DFT (PBEsol) predicts that TiRh2Si (No. 139) has a cell volume V (Z = 2) of 107.3 Å³ and a volume per atom of 13.41 Å³.